DFT results

MnPt in Pm-3m
functional: r2SCAN+SOC
remark: not the ground state
mean density of states in a window of roughly ±0.2 eV centred on EF: 0.380 states/eV per atom
largest single-site spin moment (m_max): 4.095 Bohr magnetons
max. abs. orbital moment on a single atom: 0.065 Bohr magnetons
measured: MnPt (P4/mmm): ordered moment = 4.3 μB (for Mn, neutron diffraction)

CaCuSSe2Y in Cmcm, (001) slab, top layer a half layer of CaCuS, then Se
functional: r²SCAN
specific surface energy: 0.56 J/m^2

K(110) on Sr-ended SrZrO3(101) (orthorhombic perovskite structure)
functional: r2SCAN+rVV10
remark: this method failed a lab check: a work of adhesion's change between two substrates
ideal work of separation (W_sep): 0.38 J/m^2
work of adhesion (capped at twice the metal surface energy): 0.26 J/m^2
equilibrium contact angle: 0 degrees

Y2LuScO6 in P21/c, (010) surface, 8.2 Å film
functional: r²SCAN
calculated lowest direct bandgap: 3.828 eV

PdS3Sn in C2/m
functional: HSE06 + SOC
σ/τ (undoped, best-conducting axis, 900 K): 4.1e-05 ×10¹⁸ per Ω m s
second-largest eigenvalue of the σ/τ tensor at zero doping and 900 K: 3.4e-05 ×10¹⁸ per Ω m s
intrinsic conductivity per relaxation time σ/τ at 900 K along the least conductive axis: 1.5e-05 ×10¹⁸ per Ω m s

Al8DyFe4 in I4/mmm
functional: r²SCAN
mean Dy Bader volume: 16.1 Å3
mean Fe Bader volume: 20.1 Å3
mean Al Bader volume: 11.6 Å3

N4Sr4Zr in P-1, electrons in the conduction band
functional: HSE06 + SOC
S at carrier concentration 1e+18 cm⁻³ and T = 300 K: -370 uV/K
S at carrier concentration 1e+19 cm⁻³ and T = 300 K: -183 uV/K
S at carrier concentration 1e+20 cm⁻³ and T = 300 K: -56 uV/K

Ga5P3Te2S in Pmm2
functional: r²SCAN
refractive index for polarisation parallel to the a-axis: 3.041
refractive index nb (E ∥ b): 3.044
refractive index for light polarized along the c axis: 2.985

CaI6Sr2, I-site S (S_I) (next to 2 Ca and 1 Sr) in a sheet, 1 out of 18
functional: HSEsol
ionization potential (IP): 7.24 eV

Hf4Se5Te3 in P3m1
functional: r2SCAN+D3(BJ)
remark: doubtful: the average over energy may be far from the value at the Fermi level itself, and can even change the other way
mean density of states in a window of roughly ±0.4 eV centred on EF: 0.165 states/eV per atom

GeLa4Si in Pmmn
functional: r²SCAN
average Bader charge of La: 0.92 e
average Bader charge of Ge: -1.83 e
average Bader charge of Si: -1.86 e

NiO6PtY2 in P21/c
functional: r2SCAN+U
number of electrons in occupied 2p states per O atom: 5.0
VBM-referenced center of mass of the occupied O 2p partial DOS: -3.33 eV

gallium on top of aluminum arsenide (001)
functional: r2SCAN with HSE06 band edges
remark: this method failed a lab check: a barrier's change between two contacts on one III–V crystal; this method failed a lab check: a barrier's change between two nitrides or other such compounds on Si or Ge
Schottky barrier height for electrons: 0.99 eV
Schottky barrier height for holes: 1.01 eV

CuGeInS4 in I-4
functional: r²SCAN
centre of the most intense infrared absorption band: 304 cm^-1
integrated molar absorption coefficient of the strongest IR band: 650 km/mol
ΣI_IR: 1772 km/mol
largest ωLO among the polar modes: 397 cm^-1

Mo8Ta2W in C2/m
functional: r²SCAN
mean Ta Bader volume: 15.5 Å3
mean W Bader volume: 16.9 Å3
mean Mo Bader volume: 16.1 Å3

BaLaZn10 in Pmmm
functional: r²SCAN
magnitude of CQ(La): 8.54 MHz
highest pure quadrupole resonance frequency of lanthanum: 1.81 MHz